Calculated properties

r2SCAN run on Pd5Bi in C2/m finished: Bi-site Vzz = 3.30 ×10²¹ V/m², electric field gradient asymmetry η at the bismuth nucleus = 0.63, magnitude of the Bi quadrupole coupling constant = 33.7 MHz, position of the highest-frequency peak in the bismuth NQR spectrum = 5.43 MHz
r2SCAN run on RuPrGe in P4/nmm finished: unscreened Drude plasma frequency ħω_p = 3.26 eV, lowest principal unscreened plasma frequency = 3.12 eV, lowest plasmon energy = 14.66 eV, percentage of solar radiation absorbed by an opaque slab = 50 %, luminous transmittance T_lum for a 10 nm thin film = 24 %, bandwidth of hyperbolic dispersion = 0.00 eV
optB86b-vdW run on Au4Pd6YCa in Immm (remark: doubtful: it includes the strain energy of another functional's geometry) finished: formation energy from the elements = -0.5 eV/atom
PBEsol run on Al2FeMn in I4/mmm finished: formation energy from the elements = -0.2 eV/atom
r2SCAN run on Y6C2NS3 in C2/m finished: interband part of Im ε(ω) at a photon energy of 3 eV = 4.3, interband part of Im ε(ω) at a photon energy of 5 eV = 6.1
r2SCAN run on In2RuLaBa in P4/mmm finished: interband ε2 averaged over 800–2500 nm = 13
r2SCAN+U shifted to the HSE06 gap run on Na3CrSiO7C in P21/m finished: long-wavelength index of refraction = 1.64, high-frequency dielectric constant ε∞ = 2.69, refractive index at 589 nm = 1.66, long-wavelength Δn = 0.076, birefringence Δn at 589 nm = 0.079, Abbe number (νd) = 48
r2SCAN run on TlHCO2 in Pnna finished: average electron effective mass = 0.66 m0